First-principles data

We ran rVV10 on Te2Ti (space group R-3m, #166) and found that its volume of the unit cell (hexagonal axes) is 258.9 Å³, its number of formula units Z is 3 and its volume per atom is 28.77 Å³.
When Ba2Bi2Sn (space group Cmc21, #36) is calculated with DFT (r2SCAN), the volume of the unit cell (20 atoms) is 811.3 Å³.
When Co2SbV (space group Fm-3m, #225) is calculated with DFT (r2SCAN), the unit-cell volume (Z = 4) is 214.6 Å³.
We ran r2SCANh on O2Po (space group Fm-3m, #225) and found that its volume of the conventional unit cell is 160.1 Å³, its number of formula units Z is 4 and its volume per atom is 13.34 Å³.
We ran DFT (PBEsol) on TaWRu3 (space group Cmcm) and found that its unit-cell volume (20 atoms) is 300.7 Å³.
We ran DFT (LDA) on α-Sn and found that its volume of the conventional unit cell (8 atoms) is 268.7 Å³ and its volume per atom is 33.59 Å³.
When Au4Mn5Rh4Sn (space group P4/nmm, #129) is calculated with DFT (r2SCAN), the unit cell volume is 436.2 Å³, the number of formula units Z is 2 and the volume per atom is 15.58 Å³.
We ran r2SCAN+rVV10 on CaCl6Ra2 (space group Immm, #71) and found that its unit cell volume is 563.9 Å³, its number of atoms in the cell is 18 and its volume per atom is 31.33 Å³.
We ran DFT (r2SCAN) on PdSbTl (space group P213, #198) and found that its volume of the unit cell (12 atoms) is 297.4 Å³.
When ordered Si0.5Ge0.5 (space group P-3m1, #164) is calculated with DFT (r2SCAN), the volume of the conventional unit cell (8 atoms) is 170.4 Å³.
When Cu2Hf2P2SiSn (space group P-4m2, #115) is calculated with hybrid DFT (HSE06), the volume of the conventional unit cell is 128.7 Å³ and the number of formula units Z is 1.
When Al3GaRh4Y2 (space group Amm2, #38) is calculated with DFT (PBEsol), the unit cell volume is 348.8 Å³, the number of formula units Z is 2 and the volume per atom is 17.44 Å³.
We ran PBE+D3(BJ)-ATM on ordered InGa0.5Al0.5Se3 (space group P-6m2, #187) and found that its unit-cell volume (10 atoms) is 245.8 Å³.
We ran DFT (r2SCAN) on Ru6Ti5W (space group Cmmm, #65) and found that its unit cell volume (Z = 2) is 347.2 Å³ and its volume per atom is 14.47 Å³.
We ran DFT (r2SCAN) on F3FrSr (space group Pm-3m, #221) and found that its conventional cell volume (5 atoms) is 109.8 Å³.
When 3C-CGe is calculated with DFT (PBEsol), the unit-cell volume is 95.05 Å³, the number of formula units Z is 4 and the volume per atom is 11.88 Å³.
When N3Ta2Zr (space group P-3m1, #164) is calculated with DFT (PBEsol), the unit cell volume is 65.32 Å³ and the number of formula units Z is 1.
When layered hexagonal NSc is calculated with PET-OMAD-S (machine-learned potential), the unit cell volume is 52.55 Å³ and the number of atoms in the cell is 4.
We ran DFT (r2SCAN) on InLaNi5 (space group P63/mmc, #194) and found that its volume of the conventional unit cell (28 atoms) is 415.2 Å³.
When CaCuSe4Zn2 (space group I-42m, #121) is calculated with DFT (PBEsol), the unit cell volume is 390.0 Å³ and the number of formula units Z is 2.
When Cd4GeI4 (space group I-4, #82) is calculated with r2SCAN+rVV10, the cell volume is 676.3 Å³, the number of formula units Z is 2 and the volume per atom is 37.57 Å³.
When Zr2RuPd (space group Fm-3m) is calculated with PET-OMAD-S (machine-learned potential), the unit cell volume (16 atoms) is 279.6 Å³.
We ran AM05 on thortveitite-type Mn2O7P2 and found that its unit cell volume (Z = 2) is 250.2 Å³ and its volume per atom is 11.37 Å³.
When CdS (space group P63mc, #186) is calculated with PET-OMat-S (machine-learned potential), the conventional cell volume (Z = 6) is 313.8 Å³.
When ScV4W (space group F-43m, #216) is calculated with DFT (r2SCAN), the volume of the unit cell (Z = 4) is 360.7 Å³.
When Fe8Ni (space group I4/mmm, #139) is calculated with DFT (r2SCAN), the unit cell volume is 209.2 Å³, the number of atoms in the cell is 18 and the volume per atom is 11.62 Å³.
We ran HSE06+D3 on Cl2Hg (space group Pnma, #62) and found that its unit-cell volume is 351.6 Å³, its number of atoms in the cell is 12 and its volume per atom is 29.30 Å³.
We ran DFT (r2SCAN) on Ni2Si2Th (space group I4/mmm, #139) and found that its unit-cell volume is 157.2 Å³, its number of formula units Z is 2 and its volume per atom is 15.72 Å³.
We ran DFT (r2SCAN) on ordered In0.25Al0.75As (space group Pmm2, #25) and found that its unit cell volume (8 atoms) is 193.1 Å³.
When Ca3LiO6Os (space group R-3c, #167) is calculated with vdW-DF2, the volume of the unit cell (hexagonal axes) is 856.7 Å³ and the number of formula units Z is 6.
When Cd2Se3TeZn2 (space group P3m1, #156) is calculated with DFT (r2SCAN), the unit cell volume is 217.8 Å³ and the number of formula units Z is 1.
When AgBiNaRb (space group P21/m, #11) is calculated with r2SCAN+rVV10, the unit cell volume (8 atoms) is 257.8 Å³.